Calculated properties

1. LaMn2Ge2 (space group I4/mmm): r2SCAN total spin moment per formula unit 0.00 μB
2. PtGeP (space group Pbca): r²SCAN+rVV10 total spin moment per formula unit 0.00 μB
3. CdAl2SiAs4 (space group I-4): r2SCAN total spin moment per formula unit 0.00 μB
4. La2FeAlO6 (space group P4/mmm): PBE (remark: doubtful; another spin order may be lower) total spin moment per formula unit 2.50 μB